DFT results

DFT (r2SCAN) gives orthorhombic Ba4Hf3TiO12 (space group No. 38) (at a temperature of 600 K) a median phonon mean free path for heat conduction of 5.1 nm, a thermal-conductivity-weighted median phonon group velocity of 2.7 km/s and a median lifetime of heat-carrying phonons of 2.6 ps.
DFT (r2SCAN) gives monoclinic MgRuO4 (space group No. 14) (at a temperature of 600 K) a median phonon mean free path for heat conduction of 6.5 nm, a thermal-conductivity-weighted median phonon group velocity of 3.9 km/s and a median lifetime of heat-carrying phonons of 1.6 ps.
r²SCAN+rVV10 gives rhombohedral Ge2Se3 (space group No. 166) (at a temperature of 600 K) a median phonon mean free path for heat conduction of 4.5 nm, a thermal-conductivity-weighted median phonon group velocity of 2.1 km/s and a median lifetime of heat-carrying phonons of 2.2 ps.
DFT (r2SCAN) gives dolomite-type MgSn(BO3)2 (at a temperature of 600 K) a median phonon mean free path for heat conduction of 23 nm, a thermal-conductivity-weighted median phonon group velocity of 4.0 km/s and a median lifetime of heat-carrying phonons of 5.3 ps.
DFT (r2SCAN) gives orthorhombic SrTeO4 (space group No. 60) (at a temperature of 300 K) a median phonon mean free path for heat conduction of 20 nm, a thermal-conductivity-weighted median phonon group velocity of 2.1 km/s and a median lifetime of heat-carrying phonons of 9.9 ps.
DFT (r2SCAN) gives cubic La3YO6 (space group No. 206) (at a temperature of 300 K) a median phonon mean free path for heat conduction of 87 nm, a thermal-conductivity-weighted median phonon group velocity of 2.6 km/s and a median lifetime of heat-carrying phonons of 25 ps.
r²SCAN+rVV10 predicts that ZnGa2Te3S (space group P1) (at 600 K) has a median phonon mean free path for heat conduction of 48 nm, a thermal-conductivity-weighted median phonon group velocity of 1.9 km/s and a median lifetime of heat-carrying phonons of 21 ps.
DFT (r2SCAN) gives LiYbP4O12 (space group C2/c) (at 300 K) a median phonon mean free path for heat conduction of 17 nm, a thermal-conductivity-weighted median phonon group velocity of 2.8 km/s and a median lifetime of heat-carrying phonons of 6.3 ps.